Simulation summary

Y3Ni4Zn2 (Amm2, No. 38) | r2SCAN meta-GGA | mean Bader basin volume (Y): 15.2 Å³ | mean Bader basin volume (Ni): 18.4 Å³ | mean Bader basin volume (Zn): 17.2 Å³
KMnSbI6 (P312, No. 149) | r2SCAN+U+rVV10 | mean Bader basin volume (K): 22.6 Å³ | mean Bader basin volume (Mn): 13.7 Å³ | mean Bader basin volume (Sb): 23.1 Å³ | mean Bader basin volume (I): 51.3 Å³
V6Au2CN (P4/mmm, No. 123) | r2SCAN meta-GGA | mean Bader basin volume (V): 9.9 Å³ | mean Bader basin volume (Au): 23.8 Å³ | mean Bader basin volume (C): 11.1 Å³ | mean Bader basin volume (N): 10.0 Å³
TiFe2Ir (P4/mmm, No. 123) | r2SCAN meta-GGA | mean Bader basin volume (Ti): 9.0 Å³ | mean Bader basin volume (Fe): 12.2 Å³ | mean Bader basin volume (Ir): 20.4 Å³
Y6WO12 (R-3) | r2SCAN meta-GGA | mean Bader basin volume (Y): 12.4 Å³ | mean Bader basin volume (W): 8.8 Å³ | mean Bader basin volume (O): 14.4 Å³
Y2Al2Ge2C (I4/mmm, No. 139) | r2SCAN meta-GGA | mean Bader basin volume (Y): 15.7 Å³ | mean Bader basin volume (Al): 6.5 Å³ | mean Bader basin volume (Ge): 32.1 Å³ | mean Bader basin volume (C): 17.8 Å³
RbKH2Cl4 (I422, No. 97) | r2SCAN meta-GGA | mean Bader basin volume (Rb): 27.3 Å³ | mean Bader basin volume (K): 22.6 Å³ | mean Bader basin volume (H): 2.8 Å³ | mean Bader basin volume (Cl): 35.9 Å³
Cu3SnS4 (I-42m, No. 121) | r2SCAN meta-GGA | mean Bader basin volume (Cu): 13.4 Å³ | mean Bader basin volume (Sn): 18.5 Å³ | mean Bader basin volume (S): 23.7 Å³
La2Ag3Al5 (Ibam, No. 72) | r2SCAN meta-GGA | mean Bader basin volume (La): 23.5 Å³ | mean Bader basin volume (Ag): 28.4 Å³ | mean Bader basin volume (Al): 16.0 Å³
CaNb2Al4 (I4/mmm, No. 139) | r2SCAN meta-GGA | mean Bader basin volume (Ca): 13.4 Å³ | mean Bader basin volume (Nb): 20.1 Å³ | mean Bader basin volume (Al): 19.5 Å³
Cs3MnH6 (Fm-3m) | r2SCAN meta-GGA | mean Bader basin volume (Cs): 37.6 Å³ | mean Bader basin volume (Mn): 11.7 Å³ | mean Bader basin volume (H): 12.6 Å³
BaMg2IrIn (P4/mmm) | r2SCAN meta-GGA | mean Bader basin volume (Ba): 31.5 Å³ | mean Bader basin volume (Mg): 10.7 Å³ | mean Bader basin volume (Ir): 52.5 Å³ | mean Bader basin volume (In): 30.6 Å³
KCd2Zn2As2P (R-3m, No. 166) | r2SCAN meta-GGA | mean Bader basin volume (K): 21.5 Å³ | mean Bader basin volume (Cd): 21.0 Å³ | mean Bader basin volume (Zn): 17.9 Å³ | mean Bader basin volume (As): 32.2 Å³ | mean Bader basin volume (P): 26.2 Å³
C23H40N2O5 (P1, No. 1) | r2SCAN+rVV10 | mean Bader basin volume (C): 8.5 Å³ | mean Bader basin volume (H): 6.7 Å³ | mean Bader basin volume (O): 16.5 Å³ | mean Bader basin volume (N): 13.6 Å³
C3H3BrN2 (P21/c, No. 14) | r2SCAN+rVV10 | mean Bader basin volume (C): 9.3 Å³ | mean Bader basin volume (H): 4.9 Å³ | mean Bader basin volume (N): 15.5 Å³ | mean Bader basin volume (Br): 36.2 Å³
Au3Zn2Ga2 (C2/m) | r2SCAN meta-GGA | mean Bader basin volume (Au): 21.8 Å³ | mean Bader basin volume (Zn): 12.6 Å³ | mean Bader basin volume (Ga): 15.0 Å³